Calculations on Fe₂CuSe₄ [Fd3̄m] with DFT (r2SCAN) yield a n(Cu 3d) per atom summed over filled states of 9.6, a band center ε_3d − EF of occupied Cu states of -2.72 eV, a n(Fe 3d) per atom summed over filled states of 6.4, a band center ε_3d − EF of occupied Fe states of -3.56 eV, a n(Se 4p) per atom summed over filled states of 4.7 and a band center ε_4p − EF of occupied Se states of -3.54 eV.